| formula | symmetry | system | theory | remark | result |
|---|---|---|---|---|---|
| UFe₂Ge₂ | I4/mmm | uniaxially strained by +2% along [001] | optPBE-vdW | - | average DOS within approximately ±0.2 eV of the Fermi level 1.143 states/eV per atom; spin polarisation in the vicinity of the Fermi level 43.29 %; highest spin moment of any atom 1.639 μB |
| Ca6Bi2AsP | P21/c | Pr on Ca's site, site 4e at 0.25 0.69 0.05, in the growth that favours it most | r2SCAN+rVV10 with HSE06 band edges | further charges may be stable | energy of formation for net charge +1 with the electron chemical potential at the VBM -0.11 eV; energy of formation for net charge -1 with the electron chemical potential at the VBM 2.89 eV |